1. Rb<sub>9</sub>BaCu<sub>2</sub>Sb<sub>4</sub> (space group Cm), close pair: DFT (r2SCAN) (remark: doubtful: the moment doesn't fit the electron count, so bands are partly filled on this k-mesh) total spin magnetic moment of the cell 1.482 Bohr magnetons, largest atomic spin magnetic moment 0.086 Bohr magnetons
2. ordered ZnS<sub>0.5</sub>Se<sub>0.5</sub> (space group Pmm2), neutral zinc on the sulfur site (site 1 of 3), 24-atom cell: hybrid DFT (HSE06) (remark: doubtful) total spin magnetic moment of the cell 0.250 Bohr magnetons, largest atomic spin magnetic moment 0.034 Bohr magnetons
3. La2FeAlO6 (space group I4/m), Zn substituting for Fe, 1 in 4: DFT (r2SCAN) (remark: not the ground state) total spin magnetic moment of the cell 14 Bohr magnetons, largest atomic spin magnetic moment 4.005 Bohr magnetons
4. orthorhombic MgSnN<sub>2</sub>, vanadium atom occupying a tin lattice site, 1 in 8: AM05+U total spin magnetic moment of the cell 1 Bohr magnetons, largest atomic spin magnetic moment 0.986 Bohr magnetons